Calculated properties

r²SCAN run on Ag6AtCl5 [C2/m] finished: principal component of the electric field gradient at the astatine site = -2.79 ×10²¹ V/m², ηQ(At) = 0.31
r²SCAN run on YAl2Ge [P4/mmm] finished: principal component of the electric field gradient at the germanium site = 14.1 ×10²¹ V/m², ηQ(Ge) = 0.00, Ge quadrupolar coupling constant CQ (absolute value) = 66.7 MHz, position of the highest-frequency peak in the germanium NQR spectrum = 11.1 MHz
r²SCAN run on BaCu3Ge2 [C2/m] finished: principal component of the electric field gradient at the barium site = -6.38 ×10²¹ V/m², ηQ(Ba) = 0.38, Ba quadrupolar coupling constant CQ (absolute value) = 36.4 MHz, position of the highest-frequency peak in the barium NQR spectrum = 18.6 MHz
r2SCAN+rVV10 run on BaLa4S6 [Cmcm] finished: principal component of the electric field gradient at the barium site = 8.34 ×10²¹ V/m², ηQ(Ba) = 0.34, Ba quadrupolar coupling constant CQ (absolute value) = 47.6 MHz, position of the highest-frequency peak in the barium NQR spectrum = 24.2 MHz
r²SCAN run on Ca2MnRh4Ge3 [P-4m2] finished: principal component of the electric field gradient at the calcium site = 0.60 ×10²¹ V/m², ηQ(Ca) = 0.27, Ca quadrupolar coupling constant CQ (absolute value) = 0.594 MHz, position of the highest-frequency peak in the calcium NQR spectrum = 0.126 MHz, principal component of the electric field gradient at the manganese site = 1.47 ×10²¹ V/m², ηQ(Mn) = 0.00
r²SCAN run on Tl2HfW3O12 [R-3m] finished: principal component of the electric field gradient at the thallium site = 1.27 ×10²¹ V/m², ηQ(Tl) = 0.00, principal component of the electric field gradient at the hafnium site = -3.11 ×10²¹ V/m², ηQ(Hf) = 0.00, Hf quadrupolar coupling constant CQ (absolute value) = 254 MHz, position of the highest-frequency peak in the hafnium NQR spectrum = 54.4 MHz
r²SCAN run on La3Ag2Ga7 [R-3m] finished: principal component of the electric field gradient at the silver site = -3.31 ×10²¹ V/m², ηQ(Ag) = 0.00
r2SCAN+rVV10 run on Tl3La2AcSe6 [C2/m] finished: principal component of the electric field gradient at the lanthanum site = 3.24 ×10²¹ V/m², ηQ(La) = 0.09, La quadrupolar coupling constant CQ (absolute value) = 16.1 MHz, position of the highest-frequency peak in the lanthanum NQR spectrum = 3.46 MHz, principal component of the electric field gradient at the actinium site = 10.6 ×10²¹ V/m², ηQ(Ac) = 0.13
r²SCAN run on TiV6Fe2 [C2/m] finished: principal component of the electric field gradient at the titanium site = -0.52 ×10²¹ V/m², ηQ(Ti) = 0.98, Ti quadrupolar coupling constant CQ (absolute value) = 3.11 MHz, position of the highest-frequency peak in the titanium NQR spectrum = 0.598 MHz, principal component of the electric field gradient at the iron site = 2.25 ×10²¹ V/m², ηQ(Fe) = 0.40
r²SCAN run on SrAgScF6 [P-31c] finished: principal component of the electric field gradient at the silver site = 3.61 ×10²¹ V/m², ηQ(Ag) = 0.00, principal component of the electric field gradient at the strontium site = 1.44 ×10²¹ V/m², ηQ(Sr) = 0.00, Sr quadrupolar coupling constant CQ (absolute value) = 10.6 MHz, position of the highest-frequency peak in the strontium NQR spectrum = 1.77 MHz
r2SCAN+U run on NpBrCl2 [Cc] finished: principal component of the electric field gradient at the bromine site = -9.23 ×10²¹ V/m², ηQ(Br) = 0.21, Br quadrupolar coupling constant CQ (absolute value) = 68.9 MHz, position of the highest-frequency peak in the bromine NQR spectrum = 34.7 MHz
r²SCAN run on Sc2Zr3Fe2 [C2/m] finished: principal component of the electric field gradient at the scandium site = 1.88 ×10²¹ V/m², ηQ(Sc) = 0.11, Sc quadrupolar coupling constant CQ (absolute value) = 9.98 MHz, position of the highest-frequency peak in the scandium NQR spectrum = 2.14 MHz, principal component of the electric field gradient at the iron site = -2.47 ×10²¹ V/m², ηQ(Fe) = 0.61
r2SCAN+rVV10 run on C26H34N4O6S2 [P-1] finished: principal component of the electric field gradient at the sulfur site = -18.4 ×10²¹ V/m², ηQ(S) = 0.97, S quadrupolar coupling constant CQ (absolute value) = 30.8 MHz, position of the highest-frequency peak in the sulfur NQR spectrum = 17.7 MHz
r²SCAN run on Sc13Co2 [P-1] finished: principal component of the electric field gradient at the cobalt site = -1.72 ×10²¹ V/m², ηQ(Co) = 0.77, Co quadrupolar coupling constant CQ (absolute value) = 17.5 MHz, position of the highest-frequency peak in the cobalt NQR spectrum = 3.51 MHz
r²SCAN run on SrPt3Al9 [R32] finished: principal component of the electric field gradient at the strontium site = -0.86 ×10²¹ V/m², ηQ(Sr) = 0.00, Sr quadrupolar coupling constant CQ (absolute value) = 6.33 MHz, position of the highest-frequency peak in the strontium NQR spectrum = 1.05 MHz
r2SCAN+rVV10 run on C16H12CdN6S4 [P21/c] finished: principal component of the electric field gradient at the cadmium site = 7.50 ×10²¹ V/m², ηQ(Cd) = 0.15
r²SCAN run on Bi2HfF11 [Ibam] finished: principal component of the electric field gradient at the bismuth site = -24.5 ×10²¹ V/m², ηQ(Bi) = 0.96, Bi quadrupolar coupling constant CQ (absolute value) = 250 MHz, position of the highest-frequency peak in the bismuth NQR spectrum = 38.4 MHz, principal component of the electric field gradient at the hafnium site = 11.5 ×10²¹ V/m², ηQ(Hf) = 0.68
r²SCAN run on Hf4NiSi [I422] finished: principal component of the electric field gradient at the hafnium site = 14.6 ×10²¹ V/m², ηQ(Hf) = 0.51, Hf quadrupolar coupling constant CQ (absolute value) = 1190 MHz, position of the highest-frequency peak in the hafnium NQR spectrum = 248 MHz, principal component of the electric field gradient at the nickel site = -3.64 ×10²¹ V/m², ηQ(Ni) = 0.00
r2SCAN+U run on Na2V(CO3)(PO4) [P2_1] finished: principal component of the electric field gradient at the vanadium site = -8.26 ×10²¹ V/m², ηQ(V) = 0.32, V quadrupolar coupling constant CQ (absolute value) = 10.4 MHz, position of the highest-frequency peak in the vanadium NQR spectrum = 2.20 MHz, principal component of the electric field gradient at the carbon site = 2.80 ×10²¹ V/m², ηQ(C) = 0.29
r²SCAN run on Sr2CuZn2 [C2/m] finished: principal component of the electric field gradient at the copper site = 3.69 ×10²¹ V/m², ηQ(Cu) = 0.03, Cu quadrupolar coupling constant CQ (absolute value) = 19.6 MHz, position of the highest-frequency peak in the copper NQR spectrum = 9.82 MHz
r2SCAN+rVV10 run on InGa2AlSe6 [C2/c] finished: principal component of the electric field gradient at the indium site = -7.57 ×10²¹ V/m², ηQ(In) = 0.01, In quadrupolar coupling constant CQ (absolute value) = 141 MHz, position of the highest-frequency peak in the indium NQR spectrum = 23.6 MHz, principal component of the electric field gradient at the gallium site = 2.46 ×10²¹ V/m², ηQ(Ga) = 0.93
r2SCAN+rVV10 run on C9H21CuIN3 [P-1] finished: principal component of the electric field gradient at the copper site = 10.0 ×10²¹ V/m², ηQ(Cu) = 0.93, Cu quadrupolar coupling constant CQ (absolute value) = 53.4 MHz, position of the highest-frequency peak in the copper NQR spectrum = 30.3 MHz, principal component of the electric field gradient at the iodine site = 37.0 ×10²¹ V/m², ηQ(I) = 0.03
r²SCAN run on ZnZrO3 [R-3c] finished: principal component of the electric field gradient at the zinc site = 15.9 ×10²¹ V/m², ηQ(Zn) = 0.00, Zn quadrupolar coupling constant CQ (absolute value) = 46.9 MHz, position of the highest-frequency peak in the zinc NQR spectrum = 14.1 MHz, principal component of the electric field gradient at the zirconium site = -0.80 ×10²¹ V/m², ηQ(Zr) = 0.00
r2SCAN+rVV10 run on K4SnS4 [P4_2/nmc] finished: principal component of the electric field gradient at the potassium site = -1.43 ×10²¹ V/m², ηQ(K) = 0.78, K quadrupolar coupling constant CQ (absolute value) = 2.09 MHz, position of the highest-frequency peak in the potassium NQR spectrum = 1.14 MHz, principal component of the electric field gradient at the tin site = -0.46 ×10²¹ V/m², ηQ(Sn) = 0.00